r²SCAN predicts that HfNi12Al3 [P4/mmm] has a states at Fermi level with spin-orbit coupling of 0.55 per eV per atom and a cohesive energy with spin-orbit coupling of 4.91 eV/atom.
r²SCAN gives ordered CaMgGe<sub>0.5</sub>Si<sub>0.5</sub> [P4mm] (at 600 kelvin) a lattice thermal conductivity within one 100 nm grain (a) of 2.1 W/(m K), a lattice thermal conductivity within one 100 nm grain (b) of 2.1 W/(m K) and a lattice thermal conductivity within one 100 nm grain (c) of 1.5 W/(m K).
Meep, on r2SCAN+D4 with the gap of HSE06 gives La<sub>2</sub>HPO<sub>2</sub> [Cmcm] a wire-grid extinction ratio at 193 nm of 37.4 dB and a wire-grid transmittance at 193 nm of 22 %.
r2SCAN+rVV10 with HSE06 band edges gives the Sr<sub>3</sub>BiN (100)/SrWO<sub>4</sub> (001) interface a valence offset (film less substrate) of 4.94 eV and a conduction offset (film less substrate) of -0.29 eV.
r2SCAN+rVV10 gives chromium(VI) oxide [Ama2] a shear modulus of 10 GPa and a Young's modulus of 26 GPa.
r²SCAN predicts that PtNiIrAl<sub>3</sub> [P4mm] has a lattice constant a of 2.943 Å, a lattice constant c of 9.152 Å, a density of 11.04 g/cm³, a mean distance to the nearest neighbour of 2.552 Å and a mean distance from Ir to its 14 nearest neighbours of 2.758 Å.
PBEsol + SOC gives HfRhIrZn [F-43m] a superconducting temperature at other mu star (0.10) of 0.00 K and a superconducting temperature at other mu star (0.16) of 0.00 K.
r²SCAN gives MgAgP [P63/mmc] a reflectance (450 nm) of 49 %, a reflectance (550 nm) of 50 %, a reflectance (633 nm) of 46 % and a reflectance (650 nm) of 45 %.
HSE06 + SOC gives holes in the valence band of RbLi₂B₃H₁₂ [P6₂22, no. 180] a highest power factor over relaxation time (300 K) of 4.9 ×10¹⁰ W/(m K² s), a highest power factor over relaxation time (600 K) of 10 ×10¹⁰ W/(m K² s) and a highest power factor over relaxation time (900 K) of 15 ×10¹⁰ W/(m K² s).
r²SCAN gives K3Ho(PO4)2 [P21/m] (at 300 K) a frequency below which heat is carried (50%) of 54 cm-1 and a frequency below which heat is carried (90%) of 177 cm-1.
r2SCAN+rVV10 predicts that LaAuBi [R-3m] has a bulk modulus of 67 GPa.
r2SCAN+rVV10 predicts that SrLa3P4 [P2/c] has a plasma frequency of 2.53 eV, a rms Fermi velocity of 2.88 ×10⁵ m/s, a resistivity times mean free path of 23.5 ×10⁻¹⁶ Ω m², a lowest plasma frequency of 2.38 eV, a highest plasma frequency of 2.65 eV and a resistivity times mean free path along best axis of 22.0 ×10⁻¹⁶ Ω m².